According to AM05, Pb2SbNbO6 (Amm2) has a cell volume V of 329.0 Å³ and a number of formula units Z of 2.
According to GGA-PBEsol, Al2AgLa (P4/nmm) has a unit cell volume of 168.3 Å³, a number of atoms in the cell of 8 and a volume per atom of 21.04 Å³.
According to GGA-PBEsol, Li16Sb2N8O (R-3) has a volume of the unit cell (hexagonal axes) of 809.2 Å³ and a number of atoms in the cell of 81.
According to r2SCAN+D3(BJ), PtPdTe3S (P3m1) has a conventional cell volume of 135.1 Å³ and a number of formula units Z of 1.
At the LDA level, Pb3SnSe3Te (Pm) shows a cell volume of 225.7 Å³ and a number of formula units Z of 1.
At the PET-OMAD-S (machine-learned potential) level, AlAg3 (R-3m) shows a unit cell volume (hexagonal axes, 24 atoms) of 393.0 Å³.
At the r2SCAN+rVV10 level, Cd5Te4S (Imm2) shows a cell volume of 648.6 Å³ and a number of formula units Z of 2.
According to r²SCAN, Ni6MoTi (Pmm2) has a unit cell volume of 91.92 Å³ and a number of atoms in the cell of 8.